Computed values

We ran RPBE on the (010) surface plane of In₂IrLa (Cmcm) (remark: on (010), nearest to In) and found that its E_ads(dissociated H₂, adjacent fragments, RPBE) is -0.12 eV.